First-principles data

Ce1 Cs1 Mn1 Te3 [Cmcm] by r²SCAN+rVV10 -> volume of the unit cell (Z = 4) 918.0 Å³
Cu6 Rh1 [R-3m] by DFT-LDA -> cell volume V (hexagonal axes) 237.9 Å³, number of formula units Z 3
As6 Ba2 Ca3 Sr1 [R32] by HSE -> unit cell volume (hexagonal axes, 36 atoms) 1103 Å³
N3 Nb1 Ta1 Zr1 [C2] by GGA-PBE -> unit cell volume 134.6 Å³, number of formula units Z 2, volume per atom 11.22 Å³
Al1 Ga2 N3 [P-3m1] by r²SCAN -> unit cell volume 54.16 Å³, number of formula units Z 1
Nb1 O6 Sr1 W1 [P4/mmm] by r²SCAN -> unit cell volume 240.8 Å³, number of formula units Z 2
tetragonal triuranium silicide by revPBE+D3 -> volume of the conventional unit cell (16 atoms) 288.8 Å³
vanadium(III) nitride [P4/nmm] by GFN1-xTB (tight binding) (remark: doubtful) -> conventional cell volume (4 atoms) 33.34 Å³
divanadium phosphide [Pnma] by GGA-PBEsol -> unit cell volume 149.2 Å³, number of atoms in the cell 12
Cd2 Ge1 Te4 [I-4] by r²SCAN+rVV10 -> volume of the conventional unit cell 459.3 Å³, number of atoms in the cell 14
La2 Pd4 Pt3 [Fmmm] by r²SCAN -> unit cell volume 680.8 Å³, number of formula units Z 4, volume per atom 18.91 Å³
1T-palladium diselenide by HISS -> unit cell volume 61.40 Å³, number of formula units Z 1
Al1 In3 Sb4 [Amm2] by GGA-PBEsol -> cell volume 531.3 Å³, number of atoms in the cell 16
ScNiP [Pnma] by r²SCAN -> conventional cell volume 166.0 Å³, number of atoms in the cell 12
Ba7 Hf1 O21 Sn6 [P4/mmm] by HSE -> conventional cell volume 492.8 Å³, number of formula units Z 1
Cl2 O12 Ra6 Ru3 [P-3m1] by r²SCAN -> unit-cell volume 472.2 Å³, number of atoms in the cell 23
Bi1 Cu2 La1 O2 Se2 [P4mm] by r²SCAN -> unit cell volume 142.0 Å³, number of atoms in the cell 8
Ni1 Pt7 Si4 [P-42m] by r²SCAN -> conventional cell volume (Z = 1) 180.7 Å³
La1 Mg1 Sb2 [P4/nmm] by r²SCAN+rVV10 -> unit cell volume 223.2 Å³, number of atoms in the cell 8, volume per atom 27.90 Å³
Hf4Mn7Si6 [Im-3m] by GGA-PBE -> unit cell volume (34 atoms) 487.6 Å³
LiNbRuPb [F-43m] by r²SCAN -> unit cell volume 261.2 Å³, number of atoms in the cell 16
C15 LuRh2 [Fd-3m] by PBE0 -> conventional cell volume (24 atoms) 406.8 Å³, volume per atom 16.95 Å³
Al16 Bi8 Po1 Se31 [P1] by HSEsol -> unit cell volume (Z = 1) 1510 Å³
Al3 As3 B1 Sb1 [P3m1] by HSE -> unit-cell volume 176.9 Å³, number of atoms in the cell 8, volume per atom 22.11 Å³
LiBaLaHf3O9 [P3m1] by PET-MAD-S 1.6 (machine-learned potential) -> volume of the conventional unit cell (Z = 1) 210.8 Å³, volume per atom 14.06 Å³
Nb1 Pt1 Sn2 Te8 [P2/m] by r²SCAN+D3(BJ) -> volume of the unit cell (Z = 1) 357.5 Å³
Cu1 O3 Ta1 [C2/m] by GGA-PBEsol -> unit-cell volume (Z = 8) 552.0 Å³, volume per atom 13.80 Å³
Ba1 Bi1 Br6 In1 [P-31c] by r²SCAN+rVV10 -> unit cell volume (18 atoms) 702.0 Å³, volume per atom 39.00 Å³
Au1 Rh1 S2 [R-3m] by rev-vdW-DF2 -> cell volume V (hexagonal axes) 227.7 Å³, number of formula units Z 3
Al2 Cu1 Ni1 [P-6m2] by GGA-PBEsol -> unit-cell volume 50.95 Å³, number of formula units Z 1
Co1 Cu1 V1 [I4mm] by GGA-PBE -> unit cell volume (Z = 2) 72.08 Å³
As3 Ir1 Si3 [Cm] by r²SCAN -> volume of the unit cell 259.6 Å³, number of atoms in the cell 14